Calculated properties

compound; symmetry; functional; result
WCrO6; P21; PET-OMat-S (machine-learned potential); volume of the unit cell (Z = 2) 215.2 Å³
Hg2YKCl8; Cm; GGA-PBEsol; "unit cell volume 799.8 Å³; number of formula units Z 2"
AgNa2SbI6; R3; r2SCAN+rVV10; "unit cell volume (hexagonal axes) 1086 Å³; number of formula units Z 3"
VCrCuO5; C2/c; r2SCAN+U; "unit cell volume 365.8 Å³; number of formula units Z 4"